Computed values

HSE06 with spin–orbit coupling predicts that Ba2LaSnS5 (space group Cmc21) has an undoped electrical conductivity over relaxation time along the c axis at 300 K of 2.0 ×10¹⁸ per Ω m s, an undoped electrical conductivity over relaxation time along the c axis at 600 K of 2.0 ×10¹⁸ per Ω m s and an undoped electrical conductivity over relaxation time along the c axis at 900 K of 2.1 ×10¹⁸ per Ω m s. HSE06 with spin–orbit coupling gives Cd₂OS (space group Cm, #8) an undoped electrical conductivity over relaxation time at 900 K of 0.0055 ×10¹⁸ per Ω m s. HSE06 with spin–orbit coupling gives laitakarite (Bi₄Se₃) (space group R3̄m, #166) an undoped electrical conductivity over relaxation time at 300 K of 34 ×10¹⁸ per Ω m s, an undoped electrical conductivity over relaxation time at 600 K of 34 ×10¹⁸ per Ω m s and an undoped electrical conductivity over relaxation time at 900 K of 36 ×10¹⁸ per Ω m s. HSE06 with spin–orbit coupling gives Ga₃AsTeSe₂ (space group Cm, #8) an undoped electrical conductivity over relaxation time at 600 K of 0.00084 ×10¹⁸ per Ω m s and an undoped electrical conductivity over relaxation time at 900 K of 0.024 ×10¹⁸ per Ω m s. r²SCAN with spin–orbit coupling gives AgCd₂GaSe₄ (space group Pm, #6) (remark: The undoped crystal's own electrons and holes change the coefficient by 10 μV/K or more up to 10²⁰ per cm³ at 300 K, up to 10²⁰ at 600 K and up to 10²⁰ at 900 K, and the second set's often at heavier doping and lower temperature too. Those values, of which some even have their sign reversed, hang on the gap, and on giving electrons and holes the same relaxation time. r2SCAN usually makes a gap too narrow. HSE06 gives these bands a gap of 0.02 eV) an undoped electrical conductivity over relaxation time at 300 K of 3.4 ×10¹⁸ per Ω m s, an undoped electrical conductivity over relaxation time at 600 K of 7.9 ×10¹⁸ per Ω m s and an undoped electrical conductivity over relaxation time at 900 K of 12 ×10¹⁸ per Ω m s. r²SCAN with spin–orbit coupling predicts that Mg₃Si₉B₃₆C (space group R3m, #160) (remark: The undoped crystal's own electrons and holes change the coefficient by 10 μV/K or more up to 10¹⁸ per cm³ at 900 K, and the second set's often at heavier doping and lower temperature too. Those values hang on the gap, and on giving electrons and holes the same relaxation time. r2SCAN usually makes a gap too narrow. HSE06 gives these bands a gap of 1.64 eV) has an undoped electrical conductivity over relaxation time at 600 K of 8.4e-05 ×10¹⁸ per Ω m s and an undoped electrical conductivity over relaxation time at 900 K of 0.0072 ×10¹⁸ per Ω m s. HSE06 with spin–orbit coupling predicts that AuF (space group P21/m) has an undoped electrical conductivity over relaxation time at 300 K of 0.056 ×10¹⁸ per Ω m s, an undoped electrical conductivity over relaxation time at 600 K of 1.3 ×10¹⁸ per Ω m s and an undoped electrical conductivity over relaxation time at 900 K of 4.8 ×10¹⁸ per Ω m s. HSE06 with spin–orbit coupling gives Sn₅SeS₄ (space group C2/m, #12) an undoped electrical conductivity over relaxation time at 300 K of 0.60 ×10¹⁸ per Ω m s, an undoped electrical conductivity over relaxation time at 600 K of 4.7 ×10¹⁸ per Ω m s and an undoped electrical conductivity over relaxation time at 900 K of 11 ×10¹⁸ per Ω m s. HSE06 with spin–orbit coupling gives Na₂AuSb (space group Cmcm, #63) an undoped electrical conductivity over relaxation time at 300 K of 4.7e-05 ×10¹⁸ per Ω m s, an undoped electrical conductivity over relaxation time at 600 K of 0.033 ×10¹⁸ per Ω m s and an undoped electrical conductivity over relaxation time at 900 K of 0.40 ×10¹⁸ per Ω m s. r²SCAN with spin–orbit coupling gives Ca₃Te₂S (space group P3̄m1, #164) a σaa/τ at zero doping and T = 900 K of 0.00070 ×10¹⁸ per Ω m s and an undoped electrical conductivity over relaxation time along the c axis at 900 K of 0.00043 ×10¹⁸ per Ω m s. r²SCAN with spin–orbit coupling gives Ba₃In₂O₅Se (space group P4/mmm, #123) (remark: The undoped crystal's own electrons and holes change the coefficient by 10 μV/K or more up to 10¹⁹ per cm³ at 900 K, and the second set's often at heavier doping and lower temperature too. Those values hang on the gap, and on giving electrons and holes the same relaxation time. r2SCAN usually makes a gap too narrow. HSE06 gives these bands a gap of 1.31 eV) an undoped electrical conductivity over relaxation time at 600 K of 0.0022 ×10¹⁸ per Ω m s and an undoped electrical conductivity over relaxation time at 900 K of 0.051 ×10¹⁸ per Ω m s. r²SCAN with spin–orbit coupling predicts that PtSe4 (space group P21/c) (remark: The undoped crystal's own electrons and holes change the coefficient by 10 μV/K or more up to 10²¹ per cm³ at 300 K, up to 10²¹ at 600 K and up to 10²¹ at 900 K, and the second set's often at heavier doping and lower temperature too. Those values, of which some even have their sign reversed, hang on the overlap, and on giving electrons and holes the same relaxation time. r2SCAN can close a real gap. HSE06 gives these bands no gap) has a σ/τ (undoped, best-conducting axis, 300 K) of 50 ×10¹⁸ per Ω m s, a σ/τ (undoped, best-conducting axis, 600 K) of 54 ×10¹⁸ per Ω m s, a σ/τ (undoped, best-conducting axis, 900 K) of 60 ×10¹⁸ per Ω m s, a second-highest principal conductivity over scattering time at 300 K without doping of 47 ×10¹⁸ per Ω m s, a second-highest principal conductivity over scattering time at 600 K without doping of 50 ×10¹⁸ per Ω m s and a second-highest principal conductivity over scattering time at 900 K without doping of 54 ×10¹⁸ per Ω m s. HSE06 with spin–orbit coupling gives β-K2Te2 (space group P63/mmc) an undoped electrical conductivity over relaxation time at 600 K of 2.9e-05 ×10¹⁸ per Ω m s and an undoped electrical conductivity over relaxation time at 900 K of 0.0024 ×10¹⁸ per Ω m s. r²SCAN with spin–orbit coupling predicts that 2H-copper indium oxide (remark: The undoped crystal's own electrons and holes change the coefficient by 10 μV/K or more up to 10¹⁹ per cm³ at 600 K and up to 10²⁰ at 900 K, and the second set's often at heavier doping and lower temperature too. Those values, of which some even have their sign reversed, hang on the gap, and on giving electrons and holes the same relaxation time. r2SCAN usually makes a gap too narrow. HSE06 gives these bands a gap of 1.68 eV) has a σaa/τ at zero doping and T = 600 K of 0.028 ×10¹⁸ per Ω m s, a σaa/τ at zero doping and T = 900 K of 0.39 ×10¹⁸ per Ω m s, an undoped electrical conductivity over relaxation time along the c axis at 600 K of 0.020 ×10¹⁸ per Ω m s and an undoped electrical conductivity over relaxation time along the c axis at 900 K of 0.29 ×10¹⁸ per Ω m s. HSE06 with spin–orbit coupling predicts that YAg₃Te₃ (space group R3̄, #148) has a σaa/τ at zero doping and T = 900 K of 0.00052 ×10¹⁸ per Ω m s and an undoped electrical conductivity over relaxation time along the c axis at 900 K of 0.00059 ×10¹⁸ per Ω m s. r²SCAN with spin–orbit coupling predicts that CuTaO₃ (space group C2/m, #12) (remark: The undoped crystal's own electrons and holes change the coefficient by 10 μV/K or more up to 10¹⁸ per cm³ at 900 K, and the second set's often at heavier doping and lower temperature too. Those values hang on the gap, and on giving electrons and holes the same relaxation time. r2SCAN usually makes a gap too narrow. HSE06 gives these bands a gap of 2.84 eV; The holes are so heavy that they may hop rather than move in bands, which the calculation assumes) has a σ/τ (undoped, best-conducting axis, 900 K) of 0.00035 ×10¹⁸ per Ω m s, a second-highest principal conductivity over scattering time at 900 K without doping of 0.00013 ×10¹⁸ per Ω m s and an undoped σ/τ along the least conducting axis at 900 K of 8.5e-05 ×10¹⁸ per Ω m s.